First-principles data

Crystal  Symmetry  Method  Remark  Total magnetic moment per formula unit [μB]
Ir5Sr2B4  Fmmm, orthorhombic  r2SCAN  -  0.00
chalcopyrite MgSnAs2  I-42d  r2SCAN  -  0.00
RuCo3Sc4  Im-3m, cubic  r2SCAN  -  0.00
Ag2MoO5  C2/c  r2SCAN  -  0.00
GdGeSn  I-4m2, tetragonal  PBE  another spin order may be lower  7.03
ZnCoHfSc  P4mm, tetragonal  r2SCAN  other calculations of this phase find no net moment  0.72
Ga3Sc5  P63/mcm, hexagonal  PBE  -  0.00
γ′-Co3Ta  -  OFR2  -  0.00